## tetragonal YNi3Si3 [I4/mmm]
r²SCAN results
interband ε2 (0.5 eV): 38
interband ε2 (0.75 eV): 24
interband ε2 (1 eV): 26
interband ε2 (1.25 eV): 16
interband ε2 (1.5 eV): 11
interband ε2 (2 eV): 12

## Y2CrO6 [I-42m]
r²SCAN results
energy above hull: 8 meV/atom
cohesive energy: 6.20 eV/atom
density: 4.45 g/cm³

## Zr(0001) [P63/mmc] on top of InGaN2(010) [Pmc21] [wurtzite (10-10)]
r2SCAN+rVV10 results
remark: this method failed a lab check: work of separation
work of separation: 3.86 J/m²

## tetragonal MgZnSi2P4 [I-4], at 300 kelvin
r²SCAN results
median free path (heat carriers): 330 nm
median speed (heat carriers): 3.7 km/s
median lifetime (heat carriers): 70 ps

## triclinic C10H15N3O8 [P1]
HSE06+D3 results
remark: doubtful
electron effective mass: 5.81 m_e

## orthorhombic Sr3Ca3Zn2 [Pmma]
r²SCAN results
lattice constant a: 5.468 Å
lattice constant b: 10.08 Å
lattice constant c: 10.92 Å
density: 2.834 g/cm³
mean distance to the nearest neighbour: 3.348 Å

## tetragonal HfAuGa2 [P4/mmm]
r²SCAN results
mean Bader charge (Hf): 1.52 e
mean Bader charge (Au): -1.18 e
mean Bader charge (Ga): -0.17 e

## monoclinic Zr8Co2Ru [C2/m]
r²SCAN results
interband ε2 (3 eV): 20
interband ε2 (5 eV): 9.9

## monoclinic Ba2Ir2Al7Cd [P2/m]
r²SCAN results
volume: 22.4 Å³/atom

## tetragonal ScNbIn [I4mm]
r²SCAN results
volume: 20.8 Å³/atom

## tetragonal La2Ni3AlGe4 [P-4m2]
r²SCAN results
plasma frequency: 4.13 eV
rms Fermi velocity: 5.11 ×10⁵ m/s
resistivity times mean free path: 16.1 ×10⁻¹⁶ Ω m²
lowest plasma frequency: 2.37 eV
highest plasma frequency: 4.77 eV
resistivity times mean free path along best axis: 12.4 ×10⁻¹⁶ Ω m²

## CaZn2As2(10-11) [P-3m1] on top of Ba2Bi2O5(100) [P21/c]
r2SCAN+rVV10 results
work of separation: 0.681 J/m²
shortest distance across: 2.22 Å
interface dipole: 0.542 eV